Calculated properties

Within r2SCAN, Zn2AgIr (Fm-3m) is found to have an average QTAIM atomic volume of Ir of 20.1 Å³, an average QTAIM atomic volume of Ag of 15.4 Å³ and an average QTAIM atomic volume of Zn of 10.9 Å³.
Pd5RhTi2 (Pbam) was studied in r2SCAN, where its average QTAIM atomic volume of Ti equals 9.5 Å³, its average QTAIM atomic volume of Rh equals 16.4 Å³ and its average QTAIM atomic volume of Pd equals 16.3 Å³.